GaAlB₂O₆ [P2/c] / r2SCAN / net moment per formula unit: 0.00 μB